Calculated properties

[r2SCAN+rVV10] AuHgRbSe2 [P2/c]: mean atoms-in-molecules (AIM) basin volume for Rb = 29.0 Å^3, mean atoms-in-molecules (AIM) basin volume for Hg = 24.3 Å^3, mean atoms-in-molecules (AIM) basin volume for Au = 29.9 Å^3, mean atoms-in-molecules (AIM) basin volume for Se = 33.1 Å^3
[r2SCAN+rVV10] Bi2CsKSn2 [P3m1]: mean atoms-in-molecules (AIM) basin volume for Cs = 41.8 Å^3, mean atoms-in-molecules (AIM) basin volume for K = 24.0 Å^3, mean atoms-in-molecules (AIM) basin volume for Sn = 41.5 Å^3, mean atoms-in-molecules (AIM) basin volume for Bi = 46.2 Å^3
[r2SCAN+rVV10] Al2As4CaSr2 [C2/m]: mean atoms-in-molecules (AIM) basin volume for Sr = 20.5 Å^3, mean atoms-in-molecules (AIM) basin volume for Ca = 13.6 Å^3, mean atoms-in-molecules (AIM) basin volume for Al = 7.8 Å^3, mean atoms-in-molecules (AIM) basin volume for As = 38.6 Å^3
[r²SCAN] Ir3Sn5Sr2 [Ibam]: mean atoms-in-molecules (AIM) basin volume for Sr = 18.7 Å^3, mean atoms-in-molecules (AIM) basin volume for Ir = 26.5 Å^3, mean atoms-in-molecules (AIM) basin volume for Sn = 22.8 Å^3
[r²SCAN] Ag2SSe2Zr [C2/m]: mean atoms-in-molecules (AIM) basin volume for Ag = 21.1 Å^3, mean atoms-in-molecules (AIM) basin volume for Zr = 13.5 Å^3, mean atoms-in-molecules (AIM) basin volume for Se = 28.5 Å^3, mean atoms-in-molecules (AIM) basin volume for S = 28.3 Å^3
[r²SCAN] AgCaMg2 [P4/nmm]: mean atoms-in-molecules (AIM) basin volume for Ca = 16.1 Å^3, mean atoms-in-molecules (AIM) basin volume for Mg = 19.0 Å^3, mean atoms-in-molecules (AIM) basin volume for Ag = 46.3 Å^3
[r²SCAN] HfInMg [P6_3/mmc]: mean atoms-in-molecules (AIM) basin volume for Mg = 6.2 Å^3, mean atoms-in-molecules (AIM) basin volume for Hf = 22.2 Å^3, mean atoms-in-molecules (AIM) basin volume for In = 34.7 Å^3
[r²SCAN] SiB6 [R-3m]: mean atoms-in-molecules (AIM) basin volume for Si = 10.1 Å^3, mean atoms-in-molecules (AIM) basin volume for B = 9.1 Å^3